DFT results

With r2SCAN, we obtain for glassy Fe–Nb–B (65 at.% Fe, 20 at.% Nb and 15 at.% B) (remark: a learned potential made the glass) a vibrational entropy at 300 K of 3.26 k_B per atom and a zero-point energy of 44.0 meV/atom.

Calculations on amorphous Fe62Co28Zr10 with r2SCAN (remark: a learned potential made the glass; some cells are partly ordered) yield a vibrational entropy at 300 K of 3.64 k_B per atom and a zero-point energy of 35.4 meV/atom.

Calculations on Si-Al-O-N glass (cation ratio Si:Al = 88:12, N/(N+O) = 0.37) with r²SCAN+rVV10 (remark: a learned potential made the glass) yield a vibrational entropy at 300 K of 1.44 k_B per atom and a zero-point energy of 106 meV/atom.

Calculations on amorphous Al87Mg13 oxide with r²SCAN+rVV10 (remark: a learned potential made the glass) yield a vibrational entropy at 300 K of 1.60 k_B per atom and a zero-point energy of 89.5 meV/atom.

With r²SCAN+rVV10, we obtain for In–Ge–Te glass (15 at.% In, 27 at.% Ge and 58 at.% Te) (remark: a learned potential made the glass) a vibrational entropy at 300 K of 5.68 k_B per atom and a zero-point energy of 19.7 meV/atom.

Calculations on amorphous Sn75Ga16In9 oxide with r²SCAN+rVV10 (remark: a learned potential made the glass) yield a vibrational entropy at 300 K of 2.38 k_B per atom and a zero-point energy of 68.6 meV/atom.

With r²SCAN+rVV10, we obtain for Si0.429C0.238N0.333:H glass (16 at.% H, mass density 2.019 g cm⁻³) (remark: a learned potential made the glass) a vibrational entropy at 300 K of 1.189 k_B per atom and a zero-point energy of 135 meV/atom.

Calculations on amorphous Zr45Hf34Y21 oxynitride with 8% N with r²SCAN+rVV10 (remark: a learned potential made the glass) yield a vibrational entropy at 300 K of 2.42 k_B per atom and a zero-point energy of 65.9 meV/atom.

With r²SCAN+rVV10, we obtain for Zn0.53Sn0.38Ga0.09Ox glass (remark: a learned potential made the glass) a vibrational entropy at 300 K of 2.59 k_B per atom and a zero-point energy of 63.6 meV/atom.

Calculations on amorphous Sn38Zn36In26 oxide with r²SCAN+rVV10 (remark: a learned potential made the glass) yield a vibrational entropy at 300 K of 2.60 k_B per atom and a zero-point energy of 63.0 meV/atom.

With r²SCAN+rVV10, we obtain for Ga–As–Se–S glass (20 at.% Ga, 22 at.% As, 36 at.% Se and 22 at.% S) (remark: a learned potential made the glass) a vibrational entropy at 300 K of 4.41 k_B per atom and a zero-point energy of 31.7 meV/atom.

With r²SCAN+rVV10, we obtain for silicon-carbon glass (72 at.% Si and 28 at.% C, mass density 2.301 g cm⁻³) (remark: a learned potential made the glass) a vibrational entropy at 300 K of 1.88 k_B per atom and a zero-point energy of 77.5 meV/atom.

Calculations on Si0.75Ca0.25Ox glass with r²SCAN+rVV10 (remark: a learned potential made the glass) yield a vibrational entropy at 300 K of 1.86 k_B per atom and a zero-point energy of 95.6 meV/atom.

With r²SCAN+rVV10, we obtain for Ge–Se glass (32 at.% Ge and 68 at.% Se) (remark: a learned potential made the glass) a vibrational entropy at 300 K of 4.75 k_B per atom and a zero-point energy of 28.9 meV/atom.

Calculations on indium zinc oxide glass (In0.71Zn0.29O1.355) with r²SCAN+rVV10 (remark: a learned potential made the glass) yield a vibrational entropy at 300 K of 2.75 k_B per atom and a zero-point energy of 58.6 meV/atom.

Calculations on Hf-Al-Zr-O-N glass (cation ratio Hf:Al:Zr = 70:22:8, N/(N+O) = 0.3) with r²SCAN+rVV10 (remark: a learned potential made the glass) yield a vibrational entropy at 300 K of 2.29 k_B per atom and a zero-point energy of 72.2 meV/atom.